DFT results

1. B3NP2 [Imm2]: PET-OMat-S (machine-learned potential) unit cell volume 115.9 Å³, number of atoms in the cell 12, volume per atom 9.662 Å³
2. A15 Cr3Pt: DFT (r2SCAN) unit cell volume (8 atoms) 99.21 Å³, volume per atom 12.40 Å³
3. CoNiO6Pr2 [R-3]: DFT (r2SCAN) unit cell volume (hexagonal axes) 335.1 Å³, number of formula units Z 3
4. Ga5NiSiSr2 [Cmcm]: DFT (r2SCAN) unit cell volume 724.7 Å³, number of atoms in the cell 36
5. Hf4N [Cmmm]: hybrid DFT (HSE06) unit cell volume (Z = 2) 186.8 Å³, volume per atom 18.68 Å³
6. Ca3GeMg6Si3Sn [P63]: DFT (r2SCAN) unit cell volume 628.3 Å³, number of atoms in the cell 28
7. LiSrB3S6 [Cc]: r2SCAN+rVV10 unit cell volume 901.6 Å³, number of formula units Z 4
8. O2Rb2Sr [P-3m1]: DFT (r2SCAN) unit cell volume (Z = 1) 123.8 Å³, volume per atom 24.77 Å³
9. O8Se3Te [C2]: DFT (PBEsol) unit cell volume 336.4 Å³, number of atoms in the cell 24, volume per atom 14.02 Å³
10. Na3InF6 (sodium hexafluoroindate) [Fm-3m]: DFT (PBEsol) unit cell volume (40 atoms) 604.6 Å³, volume per atom 15.12 Å³
11. Rb2MgBr3Cl [Immm]: r2SCAN+rVV10 unit cell volume (14 atoms) 443.0 Å³
12. Co2CrNi2 [C2/m]: hybrid DFT (HSE06) (remark: doubtful: the cell isn't fully relaxed) unit cell volume (10 atoms) 122.1 Å³, volume per atom 12.21 Å³
13. F12Li2V5 [C2/m]: r2SCAN+rVV10 unit cell volume (Z = 2) 439.7 Å³
14. NbVN2 [Pmma]: DFT (PBE) unit cell volume 78.79 Å³, number of formula units Z 2
15. HfTiSe6 [Pm]: HSE06+D3(BJ) unit cell volume 169.6 Å³, number of atoms in the cell 8, volume per atom 21.20 Å³
16. Hf3MgN [Pm-3m]: DFT (PBEsol) unit cell volume 86.62 Å³, number of atoms in the cell 5